First-principles data

We ran r²SCAN on NbVAs2 [Pnma] and found that its quadrupole coupling size (V) is 2.92 MHz and its highest NQR line (V) is 0.625 MHz. We ran r²SCAN on Na2GaBSe4 [I-4] and found that its quadrupole coupling size (B) is 0.198 MHz, its highest NQR line (B) is 0.099 MHz, its field gradient Vzz (Se) is 25.7 ×10²¹ V/m² and its field gradient's asymmetry (Se) is 0.92. We ran r²SCAN on Bi6MgO8(SO4)2 [C2] and found that its quadrupole coupling size (S) is 3.92 MHz and its highest NQR line (S) is 2.04 MHz. When CaRuO$_4$ [P-1] is calculated with r²SCAN, the quadrupole coupling size (Ru) is 110 MHz and the highest NQR line (Ru) is 29.8 MHz.